Computed values

| Formula | Space group | Functional | Result |
|---|---|---|---|
| ZnAl2SnN4 | P1 | PET-OMat-S (machine-learned potential) | volume of the unit cell (16 atoms) 195.1 Å³; volume per atom 12.19 Å³ |
| K2PtSe2 | Cmc2_1, no. 36 | DFT-r2SCAN | unit-cell volume (Z = 4) 557.3 Å³ |
| antiperovskite Ti3InC | Pm-3m | PET-OMAD-S (machine-learned potential) | unit cell volume (5 atoms) 74.04 Å³ |
| iron disilicide (FeSi2) | P4/mmm, no. 123 | HISS | unit-cell volume 35.40 Å³; number of atoms in the cell 3 |
| tetragonal BTO | - | DFT-PBEsol | cell volume V (Z = 1) 63.40 Å³ |
| AgPSnS4 | Imma | PET-OMAD-S (machine-learned potential) | unit cell volume (Z = 4) 572.7 Å³ |
| Al2GaInP4 | Pm, no. 6 | DFT-r2SCAN | unit-cell volume 173.5 Å³; number of atoms in the cell 8 |
| sodium bromide (NaBr) | P6_3/mmc, no. 194 | DFT-r2SCAN | unit-cell volume 128.2 Å³; number of formula units Z 2 |
| sodium cuprate(III) (NaCuO2) | C2/m, no. 12 | HSEsol | conventional cell volume (8 atoms) 88.72 Å³ |
| Co2Ni3Pt2 | P-1, no. 2 | DFT-r2SCAN | unit-cell volume (7 atoms) 85.09 Å³ |
| AuPd6Zn2 | Fmmm, no. 69 | DFT-r2SCAN | unit cell volume 534.6 Å³; number of atoms in the cell 36 |
| W3Zn2CdAl6 | Fmmm | DFT-HSE06 | unit cell volume 729.6 Å³; number of atoms in the cell 48 |
| Ba2O15P5Rb | Pc, no. 7 | vdW-DF-cx | cell volume (46 atoms) 691.4 Å³ |
| Cd4MgS2Te3 | R3m, no. 160 | PBEsol+D3(BJ) | cell volume V (hexagonal axes) 874.1 Å³; number of formula units Z 3 |
| Ag2HfO5Ti | P1, no. 1 | DFT-r2SCAN | unit cell volume (72 atoms) 972.7 Å³ |
| ordered Rb0.75K0.25I | Cmmm, no. 65 | MACE-MPA-0 (machine-learned potential) | volume of the unit cell (16 atoms) 804.8 Å³; volume per atom 50.30 Å³ |
| CsKSb2Zn2 | P-3m1, no. 164 | PET-OMat-S (machine-learned potential) | cell volume V 209.9 Å³; number of formula units Z 1 |
| Be3ReSiW | P6_3mc, no. 186 | DFT-r2SCAN | unit cell volume (Z = 2) 127.7 Å³ |
| A15 GeMo3 | - | DFT-PBEsol | volume of the conventional unit cell (Z = 2) 118.2 Å³ |
| PbSiAsSb | R3m | DFT (LDA) | volume of the unit cell (hexagonal axes) 379.2 Å³; number of atoms in the cell 12; volume per atom 31.60 Å³ |
| Al4LaY2 | Immm, no. 71 | DFT-r2SCAN | conventional cell volume 359.4 Å³; number of formula units Z 2; volume per atom 25.67 Å³ |
| SnO2 | Fd-3m | DFT-r2SCAN | volume of the conventional unit cell (Z = 8) 687.6 Å³ |
| Br6HfMn | R-3, no. 148 | DFT-HSE06 | unit-cell volume (hexagonal axes) 713.2 Å³; number of formula units Z 3 |
| Ge3Sb3TiV2 | P4/nmm, no. 129 | DFT-r2SCAN | conventional cell volume (18 atoms) 320.6 Å³ |
| Y2Co(SO4)2(TeO3)2 | P-1 | r²SCAN+U | cell volume V 286.4 Å³; number of atoms in the cell 21; volume per atom 13.64 Å³ |
| C3MoReRh2Ti2 | R3m, no. 160 | DFT-r2SCAN | cell volume V (hexagonal axes, 27 atoms) 312.7 Å³; volume per atom 11.58 Å³ |
| CGe5 | P2/m, no. 10 | DFT-PBEsol | unit cell volume (12 atoms) 226.3 Å³ |
| Mg3OSc6 | R-3m, no. 166 | DFT-r2SCAN | volume of the unit cell (hexagonal axes, Z = 6) 1283 Å³ |
| Fe2O6PbSn | P4/mmm, no. 123 | DFT-r2SCAN | unit cell volume 113.7 Å³; number of formula units Z 1 |
| Ba2CuIrZn4 | Amm2, no. 38 | DFT-PBEsol | unit cell volume 353.1 Å³; number of atoms in the cell 16 |
| LiEuPSe4 | Ama2 | HSE06+D3 | volume of the unit cell 675.4 Å³; number of atoms in the cell 28 |
| HfTi2SnC | P4/mmm | DFT-r2SCAN | unit-cell volume (Z = 1) 81.30 Å³ |